Computed values

Sc2Nb2AlC2Br [P63/mmc], face: (0 0 1) by r2SCAN → area fraction of {0001} facets in the Wulff shape 81 %